* Ti4IrZn3 (P4/mmm): r2SCAN+SOC unit cell volume 120.8 Å³, number of atoms in the cell 8
* TaSiGe (P3112): rev-vdW-DF2 conventional cell volume (Z = 3) 139.4 Å³
* LaRu3B2 (No. 191): GGA-PBEsol volume of the conventional unit cell 79.74 Å³, number of formula units Z 1, volume per atom 13.29 Å³
* Ca5CuZn4 (No. 123): r²SCAN unit-cell volume (Z = 1) 239.2 Å³, volume per atom 23.92 Å³
* Ca2WReO6 (No. 225): CHGNet 0.3.0 (machine-learned potential) conventional cell volume 522.7 Å³, number of formula units Z 4, volume per atom 13.07 Å³
* MgPt2 (No. 62): r²SCAN unit-cell volume 184.3 Å³, number of atoms in the cell 12, volume per atom 15.36 Å³
* tetragonal TlSe (No. 140): LAK cell volume V (Z = 8) 512.6 Å³
* SiC (No. 44): GGA-PBEsol unit cell volume (8 atoms) 90.10 Å³, volume per atom 11.26 Å³
* Ta2ZnAl (No. 139): SevenNet-l3i5 (machine-learned potential) unit cell volume 131.3 Å³, number of formula units Z 2
* In3Al2As2Sb3 (No. 160): r²SCAN unit cell volume (hexagonal axes) 902.1 Å³, number of formula units Z 3
* CuGa3P2S2 (No. 115): SG4 cell volume V (Z = 1) 152.8 Å³
* Sr6MgCu2 (No. 71): r²SCAN unit cell volume 1380 Å³, number of formula units Z 4
* Nb5Ga (No. 10): optB88-vdW unit cell volume (6 atoms) 105.6 Å³
* CuFeBi (No. 129): PET-OMat-S (machine-learned potential) unit cell volume (Z = 2) 107.0 Å³
* TaNbCr4 (No. 216): r²SCAN cell volume V 327.1 Å³, number of formula units Z 4, volume per atom 13.63 Å³
* MgSbAlTe4 (No. 82): rVV10 cell volume V (Z = 2) 500.2 Å³
* TiNb3 (No. 123): GGA-PBE cell volume (4 atoms) 71.52 Å³
* Sr2HfZrO6 (No. 14): r²SCAN unit cell volume 275.4 Å³, number of formula units Z 2
* Ti3MoCo3Al (No. 187): vdW-DF3-opt1 unit cell volume 107.5 Å³, number of atoms in the cell 8
* TiVSnC (No. 186): GGA-PBEsol cell volume V 110.6 Å³, number of atoms in the cell 8
* VOCl (Pmmn): r2SCANh unit cell volume (6 atoms) 101.9 Å³
* Na3PrNd2Te6 (No. 12): r2SCAN+rVV10 unit cell volume 792.0 Å³, number of atoms in the cell 24
* Mg2CdZnO4 (I-42m): r²SCAN volume of the unit cell 204.8 Å³, number of atoms in the cell 16
* KYZnCl6 (No. 149): GGA-PBEsol unit cell volume 256.9 Å³, number of formula units Z 1